formula & space group & system & functional & remark & result & measured \\
\hline
Cs2NaTiF6 & C2/m & - & DFT-HSE06 & - & computed direct gap Eg^dir 3.26 eV & - \\
hexagonal Y5Sn3 intermetallic & P6_3/mcm, no. 193 & - & r2SCAN+rVV10 & - & a 8.930 Å; cell length c 6.558 Å & a = 8.902, c = 6.536 Å (precipitate in Ti alloy) \\
tetragonal Lu2ZnIn intermetallic & P4/mmm, no. 123 & - & PET-OMAD-S (machine-learned potential) & - & average volume per atom 22.1 Å^3/atom & - \\
tetragonal lanthanum thorium hydride (LaThH4) & P4/mmm, no. 123 & - & DFT-r2SCAN & - & computed band gap 0.00 eV & - \\
chalcopyrite zinc silicon nitride & - & (110) in-plane biaxial strain of +3% & DFT (LDA) & - & wavenumber of the lowest-lying optical phonon at the Brillouin zone centre (negative if imaginary) 170.5 cm⁻¹ & - \\
PtSSe on WSeS & - & - & r2SCAN+rVV10 with HSE06 band edges & - & conduction band lineup (PtSSe measured from WSeS) 0.088 eV & - \\
tetragonal MgPtAuZn intermetallic & I-4m2, no. 119 & - & DFT-r2SCAN & - & density of states at the Fermi energy 0.38 per eV per atom & - \\
FeCo5 & P-62m & (10-10) surface, 14.8 Å film & DFT-r2SCAN & - & net magnetization 1.91 Bohr magnetons per atom & - \\
rhombohedral Ga1 P1 S1 Zn1 & R3m, no. 160 & - & r2SCAN+rVV10 & - & computed band gap 2.24 eV & - \\
trigonal Se2 Sr3 Te1 & P-3m1, no. 164 & - & SOGGA & - & Debye temperature from elastic wave velocities 245.1 K & - \\
amorphous B0.44C0.56 (mass density 2.501 g cm⁻³) & - & - & r2SCAN+rVV10 & a learned potential made the glass & Cahill minimum lattice thermal conductivity at room temperature 1.9 W/(m·K); Cahill–Pohl κ_min(T → ∞) 4.0 W/(m·K); longitudinal acoustic (LA) sound velocity vLA 12.7 km s⁻¹; transverse speed of sound 7.43 km s⁻¹ & - \\
Au7Sn & C2/m & - & DFT-r2SCAN & - & ħω_p (intraband, unscreened) 7.04 eV; lowest bare plasma energy over all polarisations 6.69 eV; plasmonic figure of merit −ε′/ε″ at 633 nm 1.4; solar absorptance of an opaque sample 24 %; luminous transmittance of a 10 nm thick film 34 %; hyperbolic spectral bandwidth Δ(ħω) 0.00 eV & - \\